First-principles data

Within r2SCAN+rVV10, La2WO5(O2) [No. 1] is found to have a net magnetic moment of 0.0 μB/atom.

Within r2SCAN+rVV10, C8H5BrCl3N3 [P21/m] is found to have an electrons per atom (filled shells, Br 4p) of 5.0, a band centre from the valence band top (filled shells, Br 4p) of -2.74 eV, an electrons per atom (filled shells, Cl 3p) of 5.0 and a band centre from the valence band top (filled shells, Cl 3p) of -3.70 eV.

Within DFT (r2SCAN), La3AuGeS7 [No. 173] is found to have an elastic constant (C11) of 112 GPa, an elastic constant (C12) of 39.2 GPa, an elastic constant (C13) of 46.0 GPa, an elastic constant (C33) of 108 GPa and an elastic constant (C44) of 33.1 GPa.

L11 AgSbTe2 was studied in r2SCAN+rVV10, where its colour CIELAB (L*) equals 89, its colour CIELAB (a*) equals -2, its colour CIELAB (b*) equals -2 and its colour CIELAB (C*) equals 3.